Calculated properties

Within DFT (PBEsol), In4GaPSb4 (Cm) is found to have a unit-cell volume of 625.2 Å³, a number of formula units Z of 2 and a volume per atom of 31.26 Å³.
Within PBE+D3(BJ), monoclinic platinum ditelluride (#12) is found to have a volume of the unit cell of 144.7 Å³ and a number of atoms in the cell of 6.
rhombohedral Zn2IrSr (#160) was studied in r2SCAN meta-GGA, where its volume of the conventional unit cell (hexagonal axes) equals 265.5 Å³ and its number of formula units Z equals 3.
Within r2SCAN meta-GGA, CsGdHgSe3 (Cmcm) is found to have a cell volume (24 atoms) of 776.9 Å³ and a volume per atom of 32.37 Å³.
Sr2LaGa2N3 (I4/mmm) was studied in r2SCAN meta-GGA, where its cell volume V equals 296.6 Å³, its number of atoms in the cell equals 16 and its volume per atom equals 18.54 Å³.
orthorhombic Ga2PdSrGe (#44) was studied in r2SCAN meta-GGA, where its unit-cell volume (10 atoms) equals 200.3 Å³.
Within SevenNet-0 (machine-learned potential), C40 chromium disilicide is found to have a cell volume V (Z = 3) of 107.0 Å³.
Within r2SCAN meta-GGA, monoclinic LiMn2P3O11 (#5) is found to have a unit-cell volume of 798.3 Å³, a number of formula units Z of 4 and a volume per atom of 11.74 Å³.
Within DFT (PBEsol), cubic CdScLaLi (#216) is found to have a volume of the unit cell (16 atoms) of 398.6 Å³ and a volume per atom of 24.91 Å³.
Within r2SCAN meta-GGA, trigonal Be8Se7O (#156) is found to have a volume of the unit cell (Z = 1) of 251.3 Å³.
Within r²SCAN+rVV10, monoclinic LaC (#12) is found to have a unit-cell volume (Z = 4) of 198.2 Å³.
tetragonal IrMn4Ta5 (#123) was studied in r2SCAN meta-GGA, where its cell volume equals 145.2 Å³ and its number of formula units Z equals 1.
Within GFN1-xTB (tight binding), trigonal ordered MoS0.5Se1.5 (#156) (remark: doubtful: it relaxed to a cell whose proportions differ from the given one's by over 8%) is found to have a conventional cell volume (6 atoms) of 117.5 Å³.
rock-salt InP (Fm-3m) was studied in DFT-LDA, where its unit-cell volume equals 158.1 Å³ and its number of formula units Z equals 4.
Within DFT-LDA, orthorhombic Ag2Au (#71) is found to have a cell volume of 97.65 Å³ and a number of atoms in the cell of 6.
Within r2SCAN meta-GGA, LaZnGe (P-6m2) is found to have a volume of the unit cell of 69.66 Å³, a number of atoms in the cell of 3 and a volume per atom of 23.22 Å³.
hexagonal PtCaP (#187) was studied in OFR2, where its cell volume equals 58.67 Å³ and its number of atoms in the cell equals 3.
tetragonal In2Sc5N7 (#139) was studied in DFT (PBEsol), where its cell volume (Z = 2) equals 325.4 Å³.
Within r2SCAN meta-GGA, tetragonal Ag3Ca5 (#140) is found to have a cell volume V (Z = 4) of 943.7 Å³.
Within PET-OMat-S (machine-learned potential), Ti2NbMoSi8 (Pmm2) is found to have a cell volume (Z = 1) of 173.8 Å³.
Within r2SCAN meta-GGA, hexagonal GaBr2I (#194) is found to have a volume of the conventional unit cell (8 atoms) of 327.2 Å³.
Within DFT (PBEsol), Y3ZrCo6Al2 (R3m) is found to have a unit cell volume (hexagonal axes) of 540.2 Å³ and a number of formula units Z of 3.
Within DFT-LDA, orthorhombic Nb2AsP (#44) is found to have a cell volume V of 128.1 Å³ and a number of formula units Z of 2.
Within Stillinger-Weber (force field), rhombohedral Hg2Cd3S4Se (#160) is found to have a unit-cell volume (hexagonal axes, 30 atoms) of 764.9 Å³.